With HSE06+D3, we obtain for triclinic diantimony trisulfide (P-1) a cell volume of 578.7 Å³ and a number of formula units Z of 4.

With GGA-PBEsol, we obtain for monoclinic Ba<sub>2</sub>CN<sub>2</sub>Cl<sub>2</sub> (C2/m) a unit cell volume (14 atoms) of 335.6 Å³ and a volume per atom of 23.97 Å³.

Calculations on tetragonal Mg<sub>2</sub>LiAlTe<sub>4</sub> (I-42m) with SevenNet-0 (machine-learned potential) yield a unit-cell volume of 520.8 Å³ and a number of formula units Z of 2.

Calculations on monoclinic Mo<sub>2</sub>SSe<sub>3</sub> (Cm) with rev-vdW-DF2 yield a volume of the conventional unit cell of 237.7 Å³ and a number of formula units Z of 2.